Calculated properties

Within PET-OMat (a learned potential that was trained on PBE), at its own relaxed structure and not DFT's, inverse Heusler Fe2CoSi (space group No. 216) is found to have a volume of the unit cell of 176.6 Å³ and a number of atoms in the cell of 16. Within DFT-r2SCAN, hexagonal TiSi5N8 (space group No. 174) is found to have a volume of the unit cell of 447.7 Å³ and a number of formula units Z of 3. Ti2V2Si3Ge (space group Pmmm) was studied in DFT-PBE, where its volume of the unit cell equals 113.9 Å³ and its number of formula units Z equals 1. Within DFT-r2SCAN, monoclinic K2Sr2W3O12 (space group No. 5) is found to have a volume of the unit cell (38 atoms) of 683.2 Å³. monoclinic Pd2Au3CuSbSi3 (space group No. 6) was studied in PET-OMat-S (machine-learned potential), where its volume of the unit cell equals 174.3 Å³ and its number of formula units Z equals 1. tetragonal CaZnF4 (space group No. 88) was studied in DFT-r2SCAN, where its volume of the unit cell (Z = 4) equals 303.6 Å³. Within DFT-r2SCAN, trigonal CdGa4ON4 (space group No. 156) is found to have a volume of the unit cell of 242.8 Å³, a number of atoms in the cell of 20 and a volume per atom of 12.14 Å³. Within r2SCAN+rVV10, rhombohedral Sc2Se2Te (space group No. 160) is found to have a volume of the unit cell (hexagonal axes) of 386.7 Å³ and a number of formula units Z of 3. tetragonal SrIrPdGa2 (space group No. 129) was studied in DFT-r2SCAN, where its volume of the unit cell equals 194.9 Å³ and its number of atoms in the cell equals 10. spinel HgCr2Se4 was studied in revTPSS, where its volume of the unit cell equals 1256 Å³, its number of formula units Z equals 8 and its volume per atom equals 22.43 Å³. tetragonal MnOs (space group No. 141) was studied in DFT-r2SCAN, where its volume of the unit cell (Z = 4) equals 107.3 Å³. Within DFT-PBEsol, CsMg2Cd2As3 (space group Pmmm) is found to have a volume of the unit cell (Z = 1) of 212.5 Å³. cubic WSi3C4 (space group No. 215) was studied in DFT-PBE, where its volume of the unit cell equals 92.90 Å³ and its number of atoms in the cell equals 8. Within PET-OMat-S (machine-learned potential), tetragonal Eu2CdZn (space group No. 123) is found to have a volume of the unit cell (4 atoms) of 114.0 Å³. Within PET-OMAD-S (machine-learned potential), trigonal TiMoN2 (space group No. 164) is found to have a volume of the unit cell (Z = 1) of 38.45 Å³. monoclinic Al2Ge2O7 (space group No. 10) was studied in DFT-r2SCAN, where its volume of the unit cell (44 atoms) equals 423.3 Å³.